Computed values

With r²SCAN with spin-orbit coupling, by independent particles and with the shift to HSE06's gap, at long wavelengths, we obtain for KAuS2 [C2/m] (gap: HSE06, wavelength: 589, thickness: 500) a long-wave refractive index by independent particles with spin-orbit coupling of 2.38 and a long-wave birefringence by independent particles with spin-orbit coupling of 1.012.